Simulation summary

Formula, Space group, Functional, Remark, Energy relative to the Immm order [meV/atom]
Ba₂CaOP₂Sr, No. 63, B1WC, doubtful: it includes the strain energy of another functional's geometry, -8.544